{"compound": "NbRu", "space_group": "P4/nmm", "method": "SOGGA11", "volume of the unit cell (Z = 2) [Å³]": 64.19, "volume per atom [Å³]": 16.05}